Simulation summary

Sr5PbO6 in C2/m by r2SCAN shifted to the HSE06 gap + SOC -> static refractive index n(0) 2.05, electronic part of the relative permittivity (εel) 4.20, RI at 589 nm 2.13, long-wavelength refractive-index anisotropy 0.003, Δn(589 nm) 0.005, Abbe coefficient 17